First-principles data

At the r2SCAN+U+rVV10 level, TlCoVCl6 (thallium cobalt vanadium chloride) [C2] shows an energy above the hull (EAH) of 35 meV/atom, a crystal density of 3.69 g cm⁻³ and a formation enthalpy with spin-orbit coupling of -1.240 eV per atom.